Calculated properties

| crystal | symmetry | theory | remark | result |
|---|---|---|---|---|
| NaBi(IO3)4 | P1 | GGA-PBE | - | density 4.97 g/cc; cohesive energy 3.14 eV atom⁻¹ |
| Al2(BO3)F3 | R32 | r2SCAN+rVV10 | - | density 3.64 g/cc; energy relative to competing phases 39 meV atom⁻¹; cohesive energy 6.17 eV atom⁻¹ |
| BaFe2Cu4As2 | P4/mmm | r2SCAN+rVV10 | the magnetic order is undecided | largest atom-resolved magnetic moment 3.24 Bohr magnetons; saturation magnetic polarisation J_s 0.00 T; abs(P(E_F)) 0.0 %; ferromagnetic stabilization energy relative to the lowest competing magnetic order -1.4 meV per magnetic atom |
| Sb4O5Br2 | P2_1/c | r2SCAN+rVV10 | - | E_f -1.30 eV atom⁻¹ |